formula & symmetry & functional & remark & result \\
\hline
Zr$_{14}$N$_{15}$ & P-3m1 & r2SCAN & - & magnetization M 0.00 μB/atom \\
KSmP$_4$O$_{12}$ & C2/c & r2SCAN & - & frequency of the strongest IR mode 986 cm⁻¹; highest infrared intensity among the vibrational modes 2117 km/mol; summed IR intensity ΣI_IR 12924 km/mol; maximum polar LO phonon wavenumber 1353 cm⁻¹ \\
Na$_4$Pt$_3$ & P6/mmm & r2SCAN & - & bandgap calculated with spin–orbit coupling (SOC) 0.00 eV \\
PbBi$_2$F$_8$ & C2/m & r2SCAN & - & effective mass of electrons at an angle of 18° to [10−1] 0.77 mₑ; effective mass of electrons at an angle of 10° to [101] 1.4 mₑ; m$_e$*[010] 5.7 mₑ \\
KNa$_2$FeO$_3$ & Pnma & r2SCAN+U and HSE06 & - & electronic part of the relative permittivity (ε$_{el}$) 3.04; RI 1.74; linear birefringence 0.057; electronic zero-frequency reflectivity R(0) 0.073; α$_{el}$ 9.94 Å³ per formula unit; maximum polar LO phonon wavenumber 733 cm⁻¹ \\
SrMgRhCu & R3m & r2SCAN & metallic, and in good metals electrons carry most of the heat & ratio of bulk modulus to shear modulus 2.06; speed of longitudinal sound waves 4.04 km/s; transverse speed of sound 2.19 km/s; Debye sound velocity v$_D$ 2.44 km/s; Debye temperature 257 K; minimum lattice contribution to the thermal conductivity 0.59 W/mK \\
MgRh$_4$Zn$_8$ & I4/mmm & r2SCAN & - & spectral extent of optical hyperbolicity 0.00 eV; average interband ε₂ between 800 and 2500 nm 14 \\
Ba2GaBiSb & Pmmn & r2SCAN+rVV10 & - & electric field gradient V$_{zz}$ at Ba -0.65 ×10²¹ V/m²; Ba-site field-gradient asymmetry parameter 0.80; absolute value of the nuclear quadrupole coupling constant of barium 3.70 MHz; highest pure quadrupole resonance frequency of barium 2.04 MHz; electric field gradient V$_{zz}$ at Ga 7.93 ×10²¹ V/m²; Ga-site field-gradient asymmetry parameter 0.95 \\